DFT results

Al2Sn2S5 in Pna21 by DFT (r2SCAN) => highest electromechanical coupling k² in the thickness-shear mode 4.2 %, maximum e31,f 0.47 C m⁻², maximum harvesting FOM (e31,f)²/(ε_0ε_r) 1.1 GPa
NbSeI in R3m by r2SCAN+rVV10 and HSE06 => highest electromechanical coupling k² in the thickness-shear mode 0.1 %, maximum e31,f 0.03 C m⁻², maximum harvesting FOM (e31,f)²/(ε_0ε_r) 0.01 GPa
CaB4O7 in Pmn21 by DFT (r2SCAN) => highest electromechanical coupling k² in the thickness-shear mode 4.5 %, maximum e31,f 1.00 C m⁻², maximum harvesting FOM (e31,f)²/(ε_0ε_r) 10.6 GPa
FeCrTeO6 in P42nm by r2SCAN+U and HSE06 => highest electromechanical coupling k² in the thickness-shear mode 0.5 %, maximum e31,f 0.34 C m⁻², maximum harvesting FOM (e31,f)²/(ε_0ε_r) 1.0 GPa
palladium fluoride (PdF4) in Fdd2 by DFT (r2SCAN) => highest electromechanical coupling k² in the thickness-shear mode 1.4 %, maximum e31,f 0.10 C m⁻², maximum harvesting FOM (e31,f)²/(ε_0ε_r) 0.29 GPa
Ca5B3O9F in Cm by DFT (r2SCAN) => highest electromechanical coupling k² in the thickness-shear mode 3.8 %, maximum e31,f 0.43 C m⁻², maximum harvesting FOM (e31,f)²/(ε_0ε_r) 2.3 GPa
SrHfSi3O9 in P-6c2 by DFT (r2SCAN) => highest electromechanical coupling k² in the thickness-shear mode 0.2 %, maximum e31,f 0.12 C m⁻², maximum harvesting FOM (e31,f)²/(ε_0ε_r) 0.19 GPa
magnesium zirconium oxide (MgZrO3) in R3c by DFT (r2SCAN) => highest electromechanical coupling k² in the thickness-shear mode 3.3 %, maximum e31,f 1.01 C m⁻², maximum harvesting FOM (e31,f)²/(ε_0ε_r) 6.2 GPa